At the PET-OMat-S+D3(BJ) (machine-learned potential) level, Hf3ZrS7Se in Cm shows a volume of the unit cell of 527.6 Å³ and a number of formula units Z of 2.
At the GGA-PBEsol level, Sn₉Si₇ in Cm, No. 8 shows a cell volume V of 887.6 Å³, a number of atoms in the cell of 32 and a volume per atom of 27.74 Å³.
At the PET-OMAD-S (machine-learned potential) level, RbKH4N2 in Pm shows a unit-cell volume of 111.0 Å³ and a number of atoms in the cell of 8.
According to vdW-DF-C09, Ba₂LaNbO₆ in C2/m, No. 12 has a cell volume of 319.7 Å³ and a number of formula units Z of 2.
At the r²SCAN level, Cs₂GeO₃ in C2/m, No. 12 shows a unit-cell volume (Z = 4) of 535.0 Å³.
According to PET-OMat-S (machine-learned potential), Cd6Se5Te in P3m1 has a volume of the unit cell of 371.1 Å³ and a number of atoms in the cell of 12.
At the PET-OMAD-S+D3(BJ) (machine-learned potential) level, InAlP₂ in P-4m2, No. 115 shows a unit cell volume (4 atoms) of 88.66 Å³ and a volume per atom of 22.16 Å³.
According to r²SCAN, CsTlCu₂Br₃Cl in P1, No. 1 has a unit cell volume of 273.0 Å³ and a number of atoms in the cell of 8.